Simulation summary

compound, symmetry, theory, result
VIrCuGa, "F-43m, No. 216", r2SCAN shifted to the HSE06 gap, refractive index extrapolated to infinite wavelength 5.64; ε_inf 31.8; n(589 nm) 3.03; direct absorption onset at α = 1 μm⁻¹ 1.12 eV; calculated energy difference ΔE (absorption onset minus band gap) 0.30 eV; direct absorption onset at α = 10 μm⁻¹ 1.15 eV
NaPb2NpBr8, "P2/m, No. 10", r2SCAN+rVV10 shifted to the HSE06 gap, refractive index extrapolated to infinite wavelength 1.95; ε_inf 3.79; n(589 nm) 2.01; Δn(λ → ∞) 0.024; birefringence Δn at 589 nm 0.031; V_d 22
pyrochlore Y2Pt2O7, -, r2SCAN shifted to the HSE06 gap, refractive index extrapolated to infinite wavelength 2.36; ε_inf 5.55; n(589 nm) 2.45; V_d 20; direct absorption onset at α = 1 μm⁻¹ 3.71 eV; calculated energy difference ΔE (absorption onset minus band gap) 0.56 eV
Ca2SiS8O28, "P21/c, No. 14", r2SCAN shifted to the HSE06 gap, refractive index extrapolated to infinite wavelength 1.58; ε_inf 2.51; n(589 nm) 1.60; Δn(λ → ∞) 0.004; birefringence Δn at 589 nm 0.004; V_d 77
C2H4N8O2Rb2, "P21/c, No. 14", r2SCAN+rVV10 shifted to the HSE06 gap, refractive index extrapolated to infinite wavelength 1.66; ε_inf 2.77; n(589 nm) 1.69; Δn(λ → ∞) 0.170; birefringence Δn at 589 nm 0.178; V_d 37
Rb3CdZn2F9, "P-3m1, No. 164", r2SCAN shifted to the HSE06 gap, refractive index extrapolated to infinite wavelength 1.51; ε_inf 2.28; n(589 nm) 1.52; Δn(λ → ∞) 0.000; birefringence Δn at 589 nm 0.000; V_d 87
RbCuF4, "P21/c, No. 14", r2SCAN shifted to the HSE06 gap, refractive index extrapolated to infinite wavelength 1.83; ε_inf 3.36; n(589 nm) 1.99; Δn(λ → ∞) 0.209; birefringence Δn at 589 nm 0.345; V_d 5.8
FeSb(P2O7)2, "Pna21, No. 33", r2SCAN+U shifted to the HSE06 gap, refractive index extrapolated to infinite wavelength 1.68; ε_inf 2.83; n(589 nm) 1.71; Δn(λ → ∞) 0.011; birefringence Δn at 589 nm 0.013; V_d 35
CsUBr6, "R-3m, No. 166", r2SCAN+U shifted to the HSE06 gap, refractive index extrapolated to infinite wavelength 1.84; ε_inf 3.37; n(589 nm) 1.93; Δn(λ → ∞) 0.003; birefringence Δn at 589 nm 0.006; V_d 8.6
Tm(SeO3)Cl, "Pnma, No. 62", r2SCAN shifted to the HSE06 gap, refractive index extrapolated to infinite wavelength 1.79; ε_inf 3.22; n(589 nm) 1.82; Δn(λ → ∞) 0.092; birefringence Δn at 589 nm 0.100; V_d 42
SrHfN2, P4/nmm, r2SCAN shifted to the HSE06 gap, refractive index extrapolated to infinite wavelength 2.39; ε_inf 5.73; n(589 nm) 2.54; Δn(λ → ∞) 0.112; birefringence Δn at 589 nm 0.089; direct absorption onset at α = 1 μm⁻¹ 2.60 eV
Ca4PNBr2, P2/m, r2SCAN shifted to the HSE06 gap, refractive index extrapolated to infinite wavelength 2.22; ε_inf 4.95; n(589 nm) 2.42; Δn(λ → ∞) 0.037; birefringence Δn at 589 nm 0.164; direct absorption onset at α = 1 μm⁻¹ 2.27 eV